| formula | symmetry | method | result |
|---|---|---|---|
| TlTaV2O8 | Pnma | r2SCAN | hole effective mass along [100] 5.7 m0; hole effective mass along the c axis 8.3 m0; hole effective mass along [010] 10 m0 |
| NdTl2KI6 | R3, No. 146 | r²SCAN+rVV10 | hole effective mass m_h* in the (001) plane 1.2 m0; hole effective mass along the c axis 2.5 m0 |